First-principles data

## CuGd$_{2}$BaO$_{5}$ (space group No. 127)
GGA-PBE results
volume of the unit cell (Z = 2): 254.5 Å³
volume per atom: 14.14 Å³

## SnAu$_{4}$Mg$_{3}$ (space group No. 229)
r²SCAN results
volume of the unit cell: 295.5 Å³
number of atoms in the cell: 16

## In2Cu (space group P-3m1)
r²SCAN results
volume of the unit cell (Z = 2): 126.6 Å³

## Mn$_{2}$ReLiH$_{6}$ (space group No. 225)
r²SCAN results
volume of the unit cell (40 atoms): 318.4 Å³

## PaBe$_{2}$Rb$_{3}$O$_{6}$ (space group No. 164)
r²SCAN results
volume of the unit cell: 206.2 Å³
number of atoms in the cell: 12
volume per atom: 17.18 Å³

## ZnCu$_{2}$Ti (space group No. 216)
HSE results
volume of the unit cell (Z = 4): 214.1 Å³
volume per atom: 13.38 Å³

## In2GaSeS3 (space group P3m1)
rev-vdW-DF2 results
volume of the unit cell: 176.2 Å³
number of formula units Z: 1
volume per atom: 25.17 Å³

## IrTi$_{2}$N (space group No. 166)
HSE results
volume of the unit cell (hexagonal axes): 146.0 Å³
number of formula units Z: 3